First-principles data

B2AsSb (P-4m2), P = 12 GPa by PBE0 -> theoretical Eg^dir 2.091 eV
TiP2Se3S3 (P1) by DFT (r2SCAN) -> mass density 3.20 g/cm3, E_compound − E_competing phases 13 meV per atom, E_coh 3.70 eV/atom
CsAsO2 (Ama2) by DFT (r2SCAN) -> volume 26 Å³/atom
MgZn2S3 (I-4m2) by HSE06@PBE -> theoretical energy band gap 3.7 eV
Cs2TlAlH6 (Fm-3m) by hybrid DFT (HSE06) -> theoretical smallest direct gap 2.67 eV, bandgap calculated with spin–orbit coupling (SOC) 1.63 eV, mass density 4.81 g/cm3, E_compound − E_competing phases 82 meV per atom
MgZn3O4 (Pm-3m) by DFT (r2SCAN) -> volume 10 Å³/atom
SrMgO2 (P4/mmm) by PBE0@PBE -> theoretical energy band gap 4.2 eV
MgInCl3 (R3m) by r²SCAN+rVV10 -> theoretical energy band gap 3.7 eV
ScTlSe2 (R-3m) by hybrid DFT (HSE06) -> theoretical energy band gap 1.1 eV
Ag2CuSn (I-4m2) by DFT (r2SCAN) -> formation enthalpy 0.1 eV/atom
Zr2VO5(PO4) (C2/m) by DFT (r2SCAN) -> mass density 3.72 g/cm3, E_compound − E_competing phases 23 meV per atom, E_coh 6.53 eV/atom
CaCuGa (Imm2) by DFT (r2SCAN) -> volume 19 Å³/atom